## Sr2ZrSnO6 (space group Amm2)
MACE-MPA-0 (machine-learned potential) results
unit-cell volume (Z = 2): 286.9 Å³

## Ga5AsSe4 (space group No. 71)
MACE-MPA-0 (machine-learned potential) results
unit-cell volume (20 atoms): 418.7 Å³